First-principles data

| Formula | Space group | Case | Theory | Remark | Result | lab value |
|---|---|---|---|---|---|---|
| ordered NiMo₀.₅W₀.₅Ge₂Si₂ | C222 | - | r²SCAN | - | frequency of the lowest Γ-point optical mode (negative values denote imaginary frequencies) -158.1 1/cm | - |
| tilasite (CaMgAsO₄F) | - | - | HSE06 | - | computed minimum direct band gap 6.317 eV | - |
| BaMo₆Te₃S₃ | P6̄ | - | r2SCAN+rVV10 | - | electric field gradient (EFG) V_zz at sulfur nuclei -2.52 ×10²¹ V/m²; absolute value of eQV_zz/h at the sulfur nucleus 4.23 MHz; S NQR frequency ν_NQR (highest line) 2.20 MHz | - |
| Ag(001) bonded to rhombohedral trifluoride-type AlF₃(101̄0) | - | - | r2SCAN+rVV10 with HSE06 band edges | - | electron injection barrier 2.03 eV | - |
| BaLaN4 | C2 | - | r²SCAN | - | density of states at the Fermi energy 0.53 per eV per atom | - |
| Mn₆RuPt | P4/mmm | - | r2SCAN+SOC | - | magneto-crystalline anisotropy energy density K_MCA 5.22 MJ/m³; MCA energy 0.61 meV per magnetic atom; anisotropy field B_a 17 T; hardness parameter κ 3.30; theoretical maximum energy product 120 kJ/m³; magnetization due to electron spin 0.78 T | - |
| Lu₃AlO₆ | Cmc2₁ | - | r²SCAN | - | maximum phonon frequency 808 1/cm; highest zone-center longitudinal optical phonon frequency 808 1/cm; average phonon frequency 360 1/cm; Debye temperature from the mean phonon frequency 690 K; widest phononic band gap 27 1/cm; zero-point energy correction 66.9 meV/atom | - |
| ordered PtS₀.₂Se₀.₈Te | P3m1 | +1% biaxial strain in (0001), no Poisson relaxation | rSCAN | - | mean density of states in a window of roughly ±0.4 eV centred on E_F 0.346 states/eV per atom | - |
| Rb2KIrH6 | Fm-3m | - | r²SCAN | - | Pugh's ratio B/G 1.60; P-wave velocity V_P 3.40 km s⁻¹; shear sound velocity 1.99 km s⁻¹; Debye sound velocity v_D 2.20 km s⁻¹; Debye temperature T_D 262 K; κ_L,min 0.66 W m⁻¹ K⁻¹ | - |
| BaWN3 | C2/m | electrons | r2SCAN+SOC | The undoped crystal's own electrons and holes change the coefficient by 10 μV/K or more up to 10¹⁸ per cm³ at 900 K, and the second set's often at heavier doping and lower temperature too. Those values hang on the gap, and on giving electrons and holes the same relaxation time. r2SCAN usually makes a gap too narrow. HSE06 gives these bands a gap of 2.02 eV | thermoelectric power at 600 K and a carrier density of 1e+18 cm⁻³ -745 μV K⁻¹; thermoelectric power at 600 K and a carrier density of 1e+19 cm⁻³ -547 μV K⁻¹; thermoelectric power at 600 K and a carrier density of 1e+20 cm⁻³ -348 μV K⁻¹; thermoelectric power at 600 K and a carrier density of 1e+21 cm⁻³ -152 μV K⁻¹ | - |
| MnMoTeO₆ | P2₁2₁2 | - | r2SCAN+U+rVV10 shifted to the HSE06 gap | - | RI at 589 nm (along a) 2.30; refractive index for 589 nm light polarised parallel to the b-axis 2.34; refractive index along the c axis at 589 nm 2.14 | - |
| ordered CaIn₄.₅Ga₀.₅(001) surface | P4/mmm | outermost layer 2 In, subsurface InGa | r²SCAN | - | work function φ 3.99 eV | - |
| juangodoyite Na₂Cu(CO₃)₂ | P2₁/c | - | r2SCAN shifted to the HSE06 gap | - | refractive index along c* at a wavelength of 589 nm 1.55; RI at 589 nm (along a) 1.62; refractive index for 589 nm light polarised parallel to the b-axis 1.72 | - |
| L12 TiIr₃ | - | point defect Zr(Ti), 1 in every 8 substituted | PBEsol | - | substitution energy 0.12 eV | - |
| Ag | Fm3̄m | +1.5% biaxial strain in (110), no Poisson relaxation | WC | - | computed band gap 0.00 eV | unstrained Ag (Fm-3m): band gap = 0 eV (a metal, no gap) |
| Sc₈CoAl₃ | P6₃mc | - | r²SCAN | - | n(Sc 3d) per atom summed over filled states 1.9; centre of gravity of the occupied Sc 3d states with respect to the Fermi energy -1.28 eV; n(Co 3d) per atom summed over filled states 7.9; centre of gravity of the occupied Co 3d states with respect to the Fermi energy -1.72 eV; n(Al 3p) per atom summed over filled states 2.8; centre of gravity of the occupied Al 3p states with respect to the Fermi energy -1.79 eV | - |
| IrCu₂Zn₈ | Immm | - | r²SCAN | - | computed band gap 0.00 eV | - |
| alpha-Al₂O₃ | - | C(Al)–V(O) complex | r²SCAN | C_Al–v_O(-1) can rearrange into a lower defect; C_Al–v_O(-2) can rearrange into a lower defect; C_Al–v_O can rearrange into a lower defect | transition level ε(2−/−) measured from the VBM 5.84 eV | - |
| FeSn₂(CN)₆ | P3̄ | - | r2SCAN+rVV10 | - | band gap pressure coefficient -92.1 meV/GPa; computed bandgap volume deformation potential α_V 2.02 eV; computed volume deformation potential of the minimum direct band gap 0.84 eV; incompressibility K 21.9 GPa | - |
| Cs₂Rb₄ZnFeO₅ | Cm | - | r2SCAN+U | - | maximum sphere-projected spin moment 3.23 μ_B | - |
| Ba3TiS5 | I4/mcm | holes | HSE06+SOC | - | highest power factor normalised by the relaxation time at room temperature 8.5 ×10¹⁰ W/(m K² s); highest power factor normalised by the relaxation time at 600 K 22 ×10¹⁰ W/(m K² s); highest power factor normalised by the relaxation time at 900 K 31 ×10¹⁰ W/(m K² s) | - |
| TbHo₃S₆ | P2₁/m | point defect Mg(Ho), 2e site (0.16, 0.25, 0.58) | HSE06 | 4f levels left out | transition level ε(−/+) measured from the VBM 0.31 eV; transition level ε(−/+) measured down from the CBM 1.58 eV | - |
| Ti₂RuPdGa₂ | P6̄m2 | pressurized to 12 GPa | HSE06 | - | mean density of states in a window of roughly ±0.2 eV centred on E_F 0.428 states/eV per atom | - |
| ordered AuTe₀.₅Se₀.₅ | Cm | - | r2SCAN+rVV10 | - | n(Se 4p) per atom summed over filled states 4.5; centre of gravity of the occupied Se 4p states with respect to the Fermi energy -3.53 eV | - |